Formula	Space group	Case	Functional	Remark	Result
monoclinic Na2CeScCl8	P2/m	-	HSE06 hybrid DFT	-	calculated energy band gap 4.18 eV
rhombohedral In2NSb	R3m	-	HSE06 hybrid DFT	-	calculated energy band gap 0.00 eV
Sr2ZnAsN	P21/m	at 600 K	r2SCAN meta-GGA	-	lattice thermal conductivity κL in the a direction 1.6 W/m·K; b-direction phonon thermal conductivity kph 2.5 W/m·K; lattice thermal conductivity along the c axis 1.3 W/m·K
BaPtPuO6	P-31c	-	r2SCAN meta-GGA	-	effective valence band density of states (300 K) 1.6e+20 cm^-3; VB1–VB2 splitting in the spin channel of the VBM 0.00 eV; absolute VBM↑–VBM↓ separation 0.23 eV
(001) triclinic Cu2WO4 surface	P-1	a half-occupied layer of Cu termination above CuO, from the bulk band edges	HSE06 hybrid DFT	-	E_vac − E_CBM 3.71 eV
rhombohedral SrSn2As2	R-3m	-	r2SCAN+rVV10	-	average phonon frequency 119 cm-1; Debye temperature θD from the average phonon frequency 227 K; width of the widest forbidden frequency range between phonon bands 0 cm-1; ZPE 22.0 meV per atom; specific heat cv at 298 K 0.255 J/(g K)
monoclinic Li2MnSnS4	Pc	-	PBEsol+U	-	reciprocal of the direction-averaged inverse hole effective mass 0.694 mₑ; largest single-site spin moment (m_max) 4.512 Bohr magnetons
hexagonal BaGa3	P63/mmc	-	r2SCAN meta-GGA	-	plasma frequency 4.13 eV; square root of the mean-square Fermi velocity 4.99 ×10⁵ m/s; interconnect figure of merit ρλ 16.3 ×10⁻¹⁶ Ω m²; lowest plasma frequency ωp 2.42 eV; largest principal plasma frequency 6.28 eV; ρ × λ (best axis) 8.08 ×10⁻¹⁶ Ω m²
tetragonal Hf2Pd	I4/mmm	-	the bands' velocities (r2SCAN, with PBEsol's spin-orbit correction)	-	plasma frequency ωp (r²SCAN, with any spin-orbit correction) 4.66 eV
tetragonal LaZrCu2	P4/mmm	-	r2SCAN meta-GGA	-	5d-projected electron count per La site in the occupied bands 2.5; band center ε_5d − EF of occupied La states -1.64 eV; 4f-projected electron count per La site in the occupied bands 0.2; band center ε_4f − EF of occupied La states -1.32 eV; 4d-projected electron count per Zr site in the occupied bands 3.2; band center ε_4d − EF of occupied Zr states -2.05 eV
wurtzite zinc monoxide	-	F–N defect pair (F(O)–N(O))	r2SCAN meta-GGA	-	lowest energy found at a separation of 4.56 Å relative to the nearest-neighbor pair (charge state 0) 0.17 eV
tetragonal BaSr14La	P4/mmm	-	r2SCAN meta-GGA	-	5p-projected electron count per Ba site in the occupied bands 6.0; band center ε_5p − EF of occupied Ba states -14.70 eV; 5d-projected electron count per La site in the occupied bands 2.6; band center ε_5d − EF of occupied La states -0.79 eV; 4f-projected electron count per La site in the occupied bands 0.1; band center ε_4f − EF of occupied La states -0.38 eV
monoclinic InGa2AlO6	C2/c	300 K	r2SCAN meta-GGA	-	median mean free path (MFP) of heat-conducting phonons 120 nm; thermal-conductivity-weighted median phonon group velocity 3.6 km s⁻¹; median phonon scattering time for heat-carrying modes 26 ps
SrCaHf2O6	P4/mmm	-	MS2	-	electron effective mass m* 0.48 mₑ
orthorhombic gallium(III) arsenate	C2221	holes	r2SCAN + SOC	The holes are so heavy that they may hop rather than move in bands, which the calculation assumes	thermopower S with 1e+18 carriers/cm³ at 600 K 834 μV K⁻¹; thermopower S with 1e+19 carriers/cm³ at 600 K 636 μV K⁻¹; thermopower S with 1e+20 carriers/cm³ at 600 K 438 μV K⁻¹; thermopower S with 1e+21 carriers/cm³ at 600 K 242 μV K⁻¹
NiCo3As3S5	R3	-	r2SCAN meta-GGA	-	elastic stiffness constant C15 1.6 GPa
monoclinic NiZr2Se4	Cm	-	HSE06 hybrid DFT	-	calculated energy band gap 0.39 eV
monoclinic In2CrF6	C2/m	-	r2SCAN+U+rVV10	-	In 5s PDOS at EF (states/eV/In atom) 0.090; In 5p PDOS at EF (states/eV/In atom) 0.069; Cr 3d PDOS at EF (states/eV/Cr atom) 0.015; F 2p PDOS at EF (states/eV/F atom) 0.010
PrZr2F11	Ibam	at 300 K	r2SCAN meta-GGA	-	median mean free path (MFP) of heat-conducting phonons 2.1 nm; thermal-conductivity-weighted median phonon group velocity 2.1 km s⁻¹; median phonon scattering time for heat-carrying modes 1.1 ps
(100) orthorhombic Mn3Al2B2 surface	Cmmm	4.3 Å thick film	r2SCAN meta-GGA	-	WF 4.22 eV
Pd5B2(100) on a hexagonal GaN(11-20) substrate	-	-	r2SCAN+rVV10 with HSE06 band edges	this method failed a lab check: a barrier's change between two metals on one substrate	electron injection barrier 1.11 eV; hole injection barrier 2.09 eV
rhombohedral Cs2KNp3O12	R-3m	-	r2SCAN shifted to the HSE06 gap + SOC	-	refractive index perpendicular to the c axis at 589 nm 2.28; index of refraction for c-polarized light (589 nm) 2.01
CdTe(110) covered by ScSi(010)	-	-	r2SCAN+rVV10	this method failed a lab check: work of separation	work per unit area to separate the interface into two free surfaces 0.86 J/m2
orthorhombic GeSeS	Pmm2	600 K	r2SCAN+rVV10	-	lattice thermal conductivity κL in the a direction 13 W/m·K; b-direction phonon thermal conductivity kph 9.7 W/m·K; lattice thermal conductivity along the c axis 0.58 W/m·K
monoclinic BaGe2Br6	C2/m	keeping the PbGe2Br6 lattice	DD-RSH-CAM	-	calculated energy band gap 3.93 eV
orthorhombic SrCuZn3	Cmcm	-	r2SCAN meta-GGA	-	atomic volume 19.4 Å^3/atom
As2TeSe2	R-3m	-	HSE06 hybrid DFT	-	calculated band gap energy Eg of the free-standing monolayer 1.05 eV
tetragonal TeO2F2	P4/mmm	-	HSE06+BSE	-	Eb (lowest direct exciton) 1.456 eV; energy of the lowest optically active exciton 2.237 eV
monoclinic Cu2Ge2As3P	C2	-	r2SCAN meta-GGA	-	ρλ figure of merit along the worst transport axis 17.5 ×10⁻¹⁶ Ω m²
orthorhombic Ti2Co	Cmcm	-	r2SCAN meta-GGA	-	real part of the dielectric function at 633 nm 4.7; imaginary part of the relative permittivity at 633 nm 23
tetragonal Ni2AlSi3	P-4m2	-	r2SCAN meta-GGA	-	modulus of rigidity 86 GPa; modulus of elasticity in tension 220 GPa
cubic antiperovskite Ni3InC	-	-	GGA-PBEsol	-	minimum optical phonon frequency ω_min at the Γ point (imaginary modes negative) 138.6 cm-1